DFT results

[r2SCAN + spin-orbit coupling] CaBi2PdO6 (R3), conduction-band electrons (remark: The undoped crystal's own electrons and holes change the coefficient by 10 μV/K or more up to 10¹⁸ per cm³ at 900 K, and the second set's often at heavier doping and lower temperature too. Those values hang on the gap, and on giving electrons and holes the same relaxation time. r2SCAN usually makes a gap too narrow. HSE06 gives these bands a gap of 2.23 eV): Seebeck coefficient (1e+18 cm⁻³ doping, 900 K) = -720 μV K⁻¹, Seebeck coefficient (1e+19 cm⁻³ doping, 900 K) = -541 μV K⁻¹, Seebeck coefficient (1e+20 cm⁻³ doping, 900 K) = -344 μV K⁻¹, Seebeck coefficient (1e+21 cm⁻³ doping, 900 K) = -153 μV K⁻¹